Simulation summary

compound & space group & theory & calculated minimum direct band gap [eV] \\
\hline
La3SnS3 & C2 & HSE06 & 0.61 \\
SrPO3F & P21/c & HSE06 & 7.09 \\